First-principles data

Ta2Ru5CuB2 [P4/mbm], 99Ru Mössbauer spectrum by r²SCAN → mean isomer shift against Ru metal -0.17 mm/s
Ta2Ru5SnB2 [P4/mbm, tetragonal], Ru-99 Mossbauer data by r²SCAN → mean isomer shift against Ru metal -0.28 mm/s